Calculated properties

cubic Ni$_{3}$Si in Pm$\bar{3}$m, #221 | r2SCAN, Reuss's bound at 300 K | Reuss bulk modulus at 300 K by r2SCAN: 228.2 GPa
orthorhombic Zr$_{3}$B$_{4}$ in Immm, #71 | r²SCAN | hydrostatic bulk modulus: 197 GPa
BiAsTe3 in P21/m, electrons | r2SCAN + SOC (remark: The undoped crystal's own electrons and holes change the coefficient by 10 μV/K or more up to 10¹⁸ per cm³ at 300 K, up to 10¹⁹ at 600 K and up to 10²⁰ at 900 K, and the second set's often at heavier doping and lower temperature too. Those values hang on the gap, and on giving electrons and holes the same relaxation time. r2SCAN usually makes a gap too narrow. HSE06 gives these bands a gap of 0.40 eV) | Seebeck coefficient at 300 K (doping 1e+18 per cm³): -486 μV/K | Seebeck coefficient at 300 K (doping 1e+19 per cm³): -325 μV/K | Seebeck coefficient at 300 K (doping 1e+20 per cm³): -138 μV/K | Seebeck coefficient at 300 K (doping 1e+21 per cm³): -27 μV/K
Ca2Ir3ZnSi4 in P-4m2 | r²SCAN | resistivity times mean free path along worst axis: 27.5 ×10⁻¹⁶ Ω m²